DFT results

We ran r²SCAN+U on Bi2FeCrO6 in R3 and found that its B/G ratio is 2.16, its longitudinal sound velocity is 4.90 km s⁻¹, its vt is 2.62 km s⁻¹, its average speed of sound is 2.93 km s⁻¹, its Debye temperature (ΘD) is 378 K and its amorphous limit of the lattice thermal conductivity is 1.1 W m-1 K-1.
When NbAu2 (11-20) covered by PaIr3 (110) is calculated with r²SCAN+rVV10, the work of separation is 4.54 J m-2, the shortest interatomic distance across the interface is 2.64 Å and the work function of PaIr3 minus that of NbAu2 is -0.54 eV.
We ran r²SCAN+rVV10 on ZnH2Cl2 in P42/mmc (remark: At 298 K the displacement of H is too large for harmonic theory to hold; without LO-TO splitting) and found that its highest-frequency Γ mode without LO–TO splitting is 4394 cm⁻¹.
When KLiPa2S5 in No. 140 is calculated with HSE06 hybrid DFT, the calculated E_gap is 0.83 eV.
We ran DFT (PBEsol) on ordered Sc0.5In0.5N in No. 59 and found that its static dielectric constant ε0 is 42.4.
When La4RuGe in No. 15 is calculated with r2SCAN meta-GGA, the V/N is 29.7 Å^3/atom.
When Pt3Sb2S2 in No. 199 is calculated with r2SCAN meta-GGA, the Drude plasma energy ħΩ_p is 3.01 eV, the rms band velocity at the Fermi level is 5.99 ×10⁵ m/s and the resistivity–mean free path product (ρλ) is 35.0 ×10⁻¹⁶ Ω m².
When Mg2CdSe3 in No. 9 is calculated with G0W0 with spin-orbit coupling, the calculated E_gap is 3.43 eV.